DFT results

With r²SCAN+U, we obtain for orthorhombic Sr2UO4 in No. 55 a hole mass (along c) of 4.5 m_e.

With r²SCAN, we obtain for orthorhombic Zn2GaTaN4 in No. 31 a quadrupole coupling size (Ga) of 9.20 MHz, a highest NQR line (Ga) of 4.82 MHz, a field gradient Vzz (Ta) of -11.7 ×10²¹ V/m², a field gradient's asymmetry (Ta) of 0.77, a quadrupole coupling size (Ta) of 900 MHz and a highest NQR line (Ta) of 181 MHz.

Calculations on a Pt_Si-Sn_Si pair in Si with HSE yield a net spin moment (charge +2) of 0 μB, a net spin moment (charge +1) of 1 μB and a net spin moment (charge -1) of 1 μB.

Calculations on rhombohedral Hf2Cu2Be15 in No. 166 with r²SCAN yield a states at the Fermi level per eV per atom of its element (Hf 5d) of 0.58 and a states at the Fermi level per eV per atom of its element (Cu 3d) of 0.11.

With r²SCAN, we obtain for CaPtPb2O6 in Cmmm a volume of 14.1 Å³ per atom.

With r²SCAN, we obtain for monoclinic MnAsO2At in No. 11 a nearest neighbours (As–O) of 1.82 Å, a nearest neighbours (Mn–O) of 2.19 Å and a nearest neighbours (Mn–At) of 3.15 Å.

With r²SCAN, we obtain for rhombohedral In2Ga5P5Sb2 in No. 160 (1.5 GPa) a lattice constant a of 4.056 Å, a lattice constant c of 69.72 Å, a density of 4.897 g/cm³, a mean distance to the nearest neighbour of 2.419 Å, a shortest distance from In to its first shell of neighbours of 2.509 Å and a longest distance from In to its first shell of neighbours of 2.796 Å.

Calculations on tetragonal AlBN2 in No. 115 (7.5 GPa) with SevenNet-0+D3(BJ) (machine-learned potential) yield a volume of 7.8 Å³ per atom.

Calculations on ReN in Pm-3m with r²SCAN yield a bulk modulus of 397 GPa.

Calculations on the (110) surface of YTaN2O in Pmc21 (9.0 Å film) with HSE yield a mean distance to the nearest neighbour of 2.024 Å, a distance between the film's outermost nuclei of 8.180 Å and a shortest distance between two atoms of 1.878 Å.

Calculations on cubic HfCoPtZn in No. 216 with r²SCAN yield a reflectance (450 nm) of 45 %, a reflectance (550 nm) of 48 %, a reflectance (633 nm) of 49 % and a reflectance (650 nm) of 50 %.

With Boltzmann equation in r²SCAN, with Sc's mass set to 114.8, we obtain for Ca2ScSbO6 in P21/c (temperature: 300, mass of: Sc, mass: 114.8) a mean lattice thermal conductivity at 300 K by the Boltzmann equation in r2SCAN, with one element's mass changed of 6.21 W/(m K), a lattice thermal conductivity in its best direction at 300 K by the Boltzmann equation in r2SCAN, with one element's mass changed of 6.58 W/(m K), a lattice thermal conductivity in its worst direction at 300 K by the Boltzmann equation in r2SCAN, with one element's mass changed of 6.03 W/(m K), a ratio of the best direction's lattice thermal conductivity to the worst's at 300 K by the Boltzmann equation in r2SCAN, with one element's mass changed of 1.09, a mean lattice thermal conductivity with one isotope of each element at 300 K by the Boltzmann equation in r2SCAN, with one element's mass changed of 6.23 W/(m K) and a mean width of the phonons, as a share of their frequency, at 300 K by the Boltzmann equation in r2SCAN, with one element's mass changed of 1.83 %.

Calculations on a S_O-v_Zn pair in ZnO with r²SCAN (remark: S_O–v_Zn can rearrange into a lower defect) yield a lowest energy found relative to the nearest pair (charge -2, 3.23 Å apart) of 0.65 eV, a lowest energy found relative to the nearest pair (charge -2, 3.79 Å apart) of 0.63 eV and a lowest energy found relative to the nearest pair (charge -2, 4.57 Å apart) of 0.67 eV.

With WC, we obtain for cubic HfNb3C4 in No. 221 a calculated band gap of 0.00 eV.

With r²SCAN, we obtain for monoclinic Ca2PtGaO6 in No. 14 an elastic constant (C46) of -5.0 GPa.

Calculations on orthorhombic ZnHF in No. 31 (lattice fixed to that of MgHF) with r²SCAN yield a mean distance to the nearest neighbour of 1.897 Å and a mean distance from the Zn site to its 6 nearest neighbours of 1.972 Å.

With r²SCAN, we obtain for tetragonal WRh2Zn in No. 123 a width of hyperbolic range of 0.00 eV and a mean interband ε2 from 800 to 2500 nm of 28.

Calculations on rhombohedral ZnMnBr4 in No. 166 with r²SCAN+U+rVV10 shifted to the HSE06 gap yield a refractive index at 589 nm (across c) of 2.06 and a refractive index at 589 nm (along c) of 2.01.

Calculations on TiO2/HfO2-doped ZrO2 glass (11 mol% TiO2 and 5 mol% HfO2) with r²SCAN (remark: a learned potential made the glass) yield a static dielectric constant of 22.109.

With r²SCAN, we obtain for tetragonal Y2Pd3PtGe4 in No. 115 a plasma frequency of 4.87 eV, a rms Fermi velocity of 5.64 ×10⁵ m/s, a resistivity times mean free path of 12.4 ×10⁻¹⁶ Ω m², a lowest plasma frequency of 3.96 eV, a highest plasma frequency of 5.27 eV and a resistivity times mean free path along best axis of 10.7 ×10⁻¹⁶ Ω m².

Calculations on rhombohedral CdCl2 in No. 166 with r²SCAN + spin-orbit coupling yield a valence spin splitting of 0.00 meV, a valence spin splitting coefficient α of 0.00 eV Å, a conduction spin splitting of 0.00 meV and a conduction spin splitting coefficient α of 0.00 eV Å.

Calculations on Pb_In (next to 1 As and 3 P) in trigonal In2Ga4PAs5 in No. 156 (sublattice concentration 1/8) with PBEsol+D3 (remark: doubtful: it includes the strain energy of another functional's geometry) yield a substitution energy of 1.37 eV.

Calculations on monoclinic Ga2GeI8 in No. 12 with r²SCAN+rVV10 yield a binding energy of chains of 155 meV/Å.

With r²SCAN, we obtain for orthorhombic Ca2Rh5Ga4 in No. 69 a states at the Fermi level of 0.55 per eV per atom.

With r²SCAN+D3(BJ), we obtain for monoclinic SiSSe in No. 14 (-2% uniaxial deformation along [001]) a hole mass (harmonic mean over directions) of 1.455 m_e, a median energy of the optical transitions of 6.841 eV, an energy relative to the unstrained cell of 1.549 meV/atom and a uniaxial stress, positive in tension of -0.907 GPa.

With PBEsol+D3, we obtain for rhombohedral HgZn4Se3Te2 in No. 160 (remark: doubtful: it includes the strain energy of another functional's geometry) an energy of formation of -0.31 eV per atom.

Calculations on rhombohedral ZnGaF6 in No. 148 with HSE yield a sizes of the largest moments within atomic spheres (Zn) of 0.31 μB and a sizes of the largest moments within atomic spheres (F) of 0.17 μB.

Calculations on Ta3W2Co in Cmmm with PET-OMat-S (machine-learned potential) (remark: without LO-TO splitting) yield a top optical phonon of 199 cm⁻¹.

Calculations on a monoclinic B4C(010)/monoclinic As2Te3(100) stack with r²SCAN+rVV10 with HSE06 band edges yield a valence offset (film less substrate) of -1.18 eV and a conduction offset (film less substrate) of 1.94 eV.

With r²SCAN with HSE06 band edges, we obtain for interstitial Ta in wolframite-type GaTaO4 in P2/c (in the growth that favours it most) (remark: further charges may be stable) a formation energy with Fermi level at valence band top (charge +1) of 2.22 eV and a formation energy with Fermi level at valence band top (charge 0) of 6.37 eV.

With r²SCAN, we obtain for orthorhombic Mg6InGa6 in No. 71 a bulk modulus of 52 GPa.

With r²SCAN+rVV10, we obtain for amorphous Hf56Zr30La9Si5 oxide (remark: a learned potential made the glass) a density of 7.506 g/cm³, a Young's modulus of 117.059 GPa, a mean coordination of the cations of 6.320, a mean bond length of 2.137 Å and a formation energy of -3.662 eV/atom.